When Na$_3$CeV$_2$Se$_6$ (sodium cerium vanadium selenide) (space group No. 12) is calculated with DFT (r2SCAN), the electric field gradient V$_{zz}$ at V is -2.54 ×10²¹ V/m², the asymmetry parameter of the electric field gradient at V is 0.51, the V quadrupolar coupling constant C$_Q$ (absolute value) is 3.20 MHz and the highest-frequency V NQR line is 0.667 MHz.